Hf3C in Immm, (010) surface | r2SCAN+rVV10 | surface energy 2.09 J/m2
YTcRu in Ima2, (101) surface | r²SCAN | surface energy 2.07 J/m2
cubic MnFe3N4(111) surface in P-43m | r²SCAN | surface energy 1.33 J/m2
trigonal Ba2MgH6(0001) surface in P-3m1, Ba-terminated, with 3 H beneath | r²SCAN | surface energy 0.38 J/m2
monoclinic ScNi3Si2(401) surface in C2/m | r²SCAN | surface energy 2.03 J/m2
LaTaGe in P4/nmm, (100) surface, 10.1 Å film | BEEF-vdW (remark: doubtful: it includes the strain energy of another functional's geometry) | surface energy 1.54 J/m2
pyrite-type NiAs2(211) surface in Pa-3, without spin polarization | r²SCAN | surface energy 1.12 J/m2
MgNb2O6 in P-3, (0001) surface | r²SCAN (remark: may be polar) | surface energy 1.85 J/m2
InSn2Te4 in I-42d, (110) surface, 7.4 Å film | HSE06 (remark: doubtful: it includes the strain energy of another functional's geometry) | surface energy 0.26 J/m2
rhombohedral HfVO3(0001) surface in R-3 | r2SCAN+U | surface energy 1.23 J/m2
LaBiO2Te in I4mm, (100) surface, 4.0 Å film | MACE-MPA-0 (machine-learned potential) | surface energy 0.62 J/m2
hexagonal YCuSi(10-10) surface in P63/mmc, terminated by half a plane of Y, with CuSi beneath | r²SCAN | surface energy 1.95 J/m2
Hf2VIr3 in R-3m, (10-14) surface | r²SCAN | surface energy 2.57 J/m2
monoclinic ordered Zr0.5Ti0.5N(010) surface in C2/m, 6.2 Å thick | PET-OMAD-S (machine-learned potential) | surface energy 2.86 J/m2
hexagonal BeMoN2(20-21) surface in P63mc | r²SCAN (remark: may be polar) | surface energy 2.54 J/m2
monoclinic HgGaAlGeP4(101) surface in P21 | r²SCAN | surface energy 0.64 J/m2
tetragonal Cu5CdSn2Te4Se4(112) surface in P-42m | r²SCAN | surface energy 0.38 J/m2
ScVO3 in Pnma, (121) surface | r²SCAN | surface energy 1.36 J/m2
hexagonal SrPdAs(11-20) surface in P63/mmc, 6.4 Å thick | r²SCAN (remark: doubtful: it includes the strain energy of another functional's geometry) | surface energy 1.07 J/m2
AlTi2Nb2N5 in I4/mmm, (110) surface | r²SCAN | surface energy 1.39 J/m2
Sr2(O2)F2 in C2/m, (001) surface, ending in F over Sr | r²SCAN | surface energy 0.46 J/m2
orthorhombic Na3NiH5(111) surface in Cmcm, Na-terminated, with Na and 2 H beneath | r²SCAN | surface energy 0.42 J/m2
monoclinic Ta4Nb4Ru(11-3) surface in C2/m | r²SCAN | surface energy 2.51 J/m2
hexagonal Na3BaCa3(11-20) surface in P-6m2 | r²SCAN | surface energy 0.37 J/m2